Computed values

Ni6GaSn (P4/mmm) | r2SCAN+Gutzwiller | mass enhancement by the Gutzwiller approximation 1.12 | root-mean-square local moment along one axis by the Gutzwiller approximation, on the most magnetic site 0.93 μB